Calculated properties

crystal	symmetry	theory	result
CsRb3Pt2Cl12	No. 115	DFT-PBE	unit cell volume 551.4 Å³; number of formula units Z 1; volume per atom 30.64 Å³
Mg2PdGa3	No. 63	DFT-r2SCAN	unit cell volume (24 atoms) 406.3 Å³